| compound | space group | method | remark | result | expt. |
|---|---|---|---|---|---|
| magnesium-doped CuGaO₂ containing 25 mol% CuScO₂, with a dopant concentration of 10^20.1 cm⁻³, after growth in 10^−2 bar of hydrogen at 1000 °C, copper share 1 and anion share 0.55 followed by annealing at 775 °C | - | r2SCAN | hydrogen from H2 or its compound with the anion, whichever gives it the lower chemical potential | log10 of the holes per cm³ 19.90; log10 of the compensating charge per cm³ 15.54; supersaturation -0.707 eV | - |
| Cu3Mg2O6 | P1 | r2SCAN | - | theoretical band gap 0.22 eV | - |
| Au3Pb | Pm-3m | EAM (force field) | - | lowest optical phonon at the zone centre (negative if imaginary) 29.00 cm⁻¹ | - |
| zircon-type lutetium(III) phosphate | I4₁/amd | HSE06 | - | theoretical least direct gap 8.03 eV | band gap = 8.27 eV (approximate value) |